{"formula": "Pt7ZnGe2", "sg": "I4/mmm", "xc": "r2SCAN meta-GGA", "ρλ along the worst axis [×10⁻¹⁶ Ω m²]": 17.0}
{"formula": "trigonal Ba₃Au₂", "sg": "P3̄m1", "xc": "r2SCAN meta-GGA", "ρλ along the worst axis [×10⁻¹⁶ Ω m²]": 25.3}
{"formula": "trigonal MgMnPtO₆", "sg": "P3̄1c", "xc": "r2SCAN meta-GGA", "ρλ along the worst axis [×10⁻¹⁶ Ω m²]": 42.6, "spin polarisation of the current [%]": 100}
{"formula": "rhombohedral La₂Rh₃In", "sg": "R3̄m", "xc": "r2SCAN meta-GGA", "ρλ along the worst axis [×10⁻¹⁶ Ω m²]": 22.7}
{"formula": "Mo5Rh6Pd", "sg": "Immm", "xc": "r2SCAN meta-GGA", "ρλ along the worst axis [×10⁻¹⁶ Ω m²]": 21.2}
{"formula": "NiTiVS4", "sg": "Imma", "xc": "r2SCAN meta-GGA", "ρλ along the worst axis [×10⁻¹⁶ Ω m²]": 192, "spin polarisation of the current [%]": 96}
{"formula": "rhombohedral AcPtH₂", "sg": "R3̄m", "xc": "r2SCAN meta-GGA", "ρλ along the worst axis [×10⁻¹⁶ Ω m²]": 18.3}
{"formula": "tetragonal MoNi₁₄Ga", "sg": "P4/mmm", "xc": "r2SCAN meta-GGA", "ρλ along the worst axis [×10⁻¹⁶ Ω m²]": 19.0, "spin polarisation of the current [%]": 30}
{"formula": "orthorhombic Ni₁₄ZnAl", "sg": "Amm2", "xc": "r2SCAN meta-GGA", "ρλ along the worst axis [×10⁻¹⁶ Ω m²]": 11.4, "spin polarisation of the current [%]": 51}
{"formula": "tetragonal CaCo₄Ga₈", "sg": "I4/mmm", "xc": "r2SCAN meta-GGA", "ρλ along the worst axis [×10⁻¹⁶ Ω m²]": 25.7}
{"formula": "rhombohedral La₄Cd₃Tl", "sg": "R3̄m", "xc": "r2SCAN meta-GGA", "ρλ along the worst axis [×10⁻¹⁶ Ω m²]": 21.5, "spin polarisation of the current [%]": -15}
{"formula": "orthorhombic La₂AuIn₃", "sg": "Pmm2", "xc": "r2SCAN meta-GGA", "ρλ along the worst axis [×10⁻¹⁶ Ω m²]": 37.6, "spin polarisation of the current [%]": -10}
{"formula": "hexagonal Zr₄SnN₃", "sg": "P6₃/mmc", "xc": "r2SCAN meta-GGA", "ρλ along the worst axis [×10⁻¹⁶ Ω m²]": 22.9}
{"formula": "Ta4Rh5In", "sg": "P4/mmm", "xc": "r2SCAN meta-GGA", "ρλ along the worst axis [×10⁻¹⁶ Ω m²]": 11.4}
{"formula": "rhombohedral BaMgCuGa", "sg": "R3m", "xc": "r2SCAN meta-GGA", "ρλ along the worst axis [×10⁻¹⁶ Ω m²]": 27.1, "spin polarisation of the current [%]": 15}
{"formula": "orthorhombic YCoGa₄", "sg": "Pmma", "xc": "r2SCAN meta-GGA", "ρλ along the worst axis [×10⁻¹⁶ Ω m²]": 46.2}
{"formula": "rhombohedral La₆TaO₁₂", "sg": "R3̄", "xc": "r2SCAN meta-GGA", "ρλ along the worst axis [×10⁻¹⁶ Ω m²]": 176, "spin polarisation of the current [%]": -100}
{"formula": "BaCu4As2", "sg": "Cmmm", "xc": "r2SCAN meta-GGA", "ρλ along the worst axis [×10⁻¹⁶ Ω m²]": 35.1}
{"formula": "tetragonal BaNi₂SbAs", "sg": "I4mm", "xc": "r2SCAN meta-GGA", "ρλ along the worst axis [×10⁻¹⁶ Ω m²]": 34.5}
{"formula": "monoclinic Ca₆Ag₃N", "sg": "P2₁/c", "xc": "r2SCAN meta-GGA", "ρλ along the worst axis [×10⁻¹⁶ Ω m²]": 61.1}
{"formula": "monoclinic Ca₂RhZn", "sg": "P2₁/m", "xc": "r2SCAN meta-GGA", "ρλ along the worst axis [×10⁻¹⁶ Ω m²]": 39.1}
{"formula": "tetragonal Ca₂AuGe", "sg": "P4/mmm", "xc": "r2SCAN meta-GGA", "ρλ along the worst axis [×10⁻¹⁶ Ω m²]": 24.5}
{"formula": "monoclinic Hf₂VNi₂Pd₂As₄", "sg": "Pm", "xc": "r2SCAN meta-GGA", "ρλ along the worst axis [×10⁻¹⁶ Ω m²]": 250}
{"formula": "tetragonal Sc₅Mg₄Ag", "sg": "P4/mmm", "xc": "r2SCAN meta-GGA", "ρλ along the worst axis [×10⁻¹⁶ Ω m²]": 17.4, "spin polarisation of the current [%]": -6}
{"formula": "Y3Bi2Se", "sg": "P-3m1", "xc": "r²SCAN+rVV10", "ρλ along the worst axis [×10⁻¹⁶ Ω m²]": 55.0}
{"formula": "tetragonal SrLaMg₂Rh", "sg": "P4/mmm", "xc": "r2SCAN meta-GGA", "ρλ along the worst axis [×10⁻¹⁶ Ω m²]": 24.5}
{"formula": "tetragonal Ti₂RhCu", "sg": "I4/mmm", "xc": "r2SCAN meta-GGA", "ρλ along the worst axis [×10⁻¹⁶ Ω m²]": 12.4, "spin polarisation of the current [%]": -11}
{"formula": "tetragonal ScZr₅Zn₄", "sg": "P4/mmm", "xc": "r2SCAN meta-GGA", "ρλ along the worst axis [×10⁻¹⁶ Ω m²]": 67.7, "spin polarisation of the current [%]": 17}
{"formula": "monoclinic Y₅S₇", "sg": "C2/m", "xc": "r2SCAN meta-GGA", "ρλ along the worst axis [×10⁻¹⁶ Ω m²]": 290}
{"formula": "tetragonal Ba₃CaAu₄", "sg": "P4/mmm", "xc": "r2SCAN meta-GGA", "ρλ along the worst axis [×10⁻¹⁶ Ω m²]": 17.1}
{"formula": "monoclinic ScNi₂Zn₂", "sg": "C2/m", "xc": "r2SCAN meta-GGA", "ρλ along the worst axis [×10⁻¹⁶ Ω m²]": 15.6}
{"formula": "monoclinic CaCoZn₁₁", "sg": "C2/m", "xc": "r2SCAN meta-GGA", "ρλ along the worst axis [×10⁻¹⁶ Ω m²]": 33.7}